First-principles data

Formula & Space group & Functional & Electron band mass [m_0] \\
\hline
ordered Rb0.5Na0.25K0.25H & No. 65 & BEEF-vdW & 0.53 \\